Calculated properties

Task: estimate the r2SCAN result for intermetallic Sr$_4$Pt$_3$Cu [Pmm2, No. 25].
Answer: mean interband ε2 from 800 to 2500 nm 15

Task: estimate the r2SCAN result for Zr$_2$CoH$_5$ (zirconium cobalt hydride) [P4/ncc, No. 130].
Answer: mean interband ε2 from 800 to 2500 nm 26

Q: What does r2SCAN give for intermetallic Hf$_2$Rh$_3$In$_2$ [R$\bar{3}$m, No. 166]?
A: The mean interband ε2 from 800 to 2500 nm is 26.

Task: estimate the r2SCAN result for Ca3Al2Ge4 [C2/m].
Answer: mean interband ε2 from 800 to 2500 nm 9.1

Task: estimate the r2SCAN result for NdCoSi$_3$ (neodymium cobalt silicide) [I4mm, No. 107].
Answer: mean interband ε2 from 800 to 2500 nm 31

Task: estimate the r2SCAN result for NbMoC (niobium molybdenum carbide) [Fdd2, No. 43].
Answer: mean interband ε2 from 800 to 2500 nm 38

Q: What does r2SCAN give for Ru$_5$CuSi$_4$ (ruthenium copper silicide) [P4/mmm, No. 123]?
A: The mean interband ε2 from 800 to 2500 nm is 18.

Task: estimate the r2SCAN result for intermetallic Rh$_2$MnAl [P4/mmm, No. 123].
Answer: mean interband ε2 from 800 to 2500 nm 25

Task: estimate the r2SCAN result for LaCu$_2$Al$_4$Si (lanthanum copper aluminum silicide) [P4/nmm, No. 129].
Answer: mean interband ε2 from 800 to 2500 nm 32

Q: What does r2SCAN give for intermetallic ScNbRu$_2$ [P4/mmm, No. 123]?
A: The mean interband ε2 from 800 to 2500 nm is 24.

Q: What does r2SCAN give for Ta$_2$Se (tantalum selenide) [C2/m, No. 12]?
A: The mean interband ε2 from 800 to 2500 nm is 42.

Task: estimate the r2SCAN result for intermetallic CaMg$_2$Ag [P4/nmm, No. 129].
Answer: mean interband ε2 from 800 to 2500 nm 34

Q: What does r2SCAN give for intermetallic Ba$_2$NiZn$_4$ [I4/mmm, No. 139]?
A: The mean interband ε2 from 800 to 2500 nm is 17.

Q: What does r2SCAN give for Mg2AgAu3 [C2/m]?
A: The mean interband ε2 from 800 to 2500 nm is 45.

Task: estimate the r2SCAN result for Ti2GaGe [P21/m].
Answer: mean interband ε2 from 800 to 2500 nm 28

Q: What does r2SCAN give for intermetallic WRuIr$_6$ [P4/mmm, No. 123]?
A: The mean interband ε2 from 800 to 2500 nm is 75.